With r²SCAN, we obtain for LuAl3O6 [R3] a unit cell volume (hexagonal axes, 30 atoms) of 285.3 Å³. With LDA, we obtain for rhombohedral MgZnO₂ [R-3m] a unit cell volume (hexagonal axes) of 109.8 Å³ and a number of formula units Z of 3. With AM05, we obtain for trigonal Hf₂ZrC₂N [P3m1] a unit cell volume (6 atoms) of 72.72 Å³. With r²SCAN, we obtain for monoclinic Ti₂Cu₃Ga [P2/m] a unit cell volume (6 atoms) of 83.45 Å³. With LDA, we obtain for tetragonal magnesium sulphide [P4₂/mnm] a unit cell volume (8 atoms) of 182.9 Å³ and a volume per atom of 22.86 Å³. With PBE, we obtain for monoclinic InGaAlN₃ [Cm] a unit cell volume of 305.5 Å³, a number of atoms in the cell of 24 and a volume per atom of 12.73 Å³. With r²SCAN, we obtain for tetragonal Ti₃ReTc₂ [P4/mmm] a unit cell volume of 88.92 Å³ and a number of atoms in the cell of 6. Calculations on TiAu4 [I4/m] with SevenNet-l3i5 (machine-learned potential) yield a unit cell volume (10 atoms) of 175.1 Å³. With LDA, we obtain for orthorhombic WMo₂ReS₈ [Pmm2] a unit cell volume (Z = 1) of 200.6 Å³ and a volume per atom of 16.72 Å³. Calculations on tetragonal Na₂HgSiS₄ [I-42m] with LDA yield a unit cell volume of 370.3 Å³, a number of formula units Z of 2 and a volume per atom of 23.15 Å³. Calculations on monoclinic Y₂Rh₂Cu [C2/c] with r²SCAN yield a unit cell volume of 383.8 Å³ and a number of atoms in the cell of 20. With PBEsol, we obtain for monoclinic Li₂Tl₂SiS₆ [Cc] a unit cell volume of 972.0 Å³ and a number of atoms in the cell of 44. With r²SCAN, we obtain for LiCrS2 [R-3m] a unit cell volume (hexagonal axes) of 190.7 Å³ and a number of atoms in the cell of 12. With r²SCAN, we obtain for rhombohedral MgSc₃CrZr₃N₈ [R-3m] a unit cell volume (hexagonal axes) of 541.0 Å³ and a number of atoms in the cell of 48. With r²SCAN, we obtain for tetragonal potassium hypomanganate [I-42m] a unit cell volume (16 atoms) of 293.0 Å³. With r²SCAN, we obtain for GaN [P63/mmc] a unit cell volume (Z = 2) of 38.56 Å³ and a volume per atom of 9.640 Å³.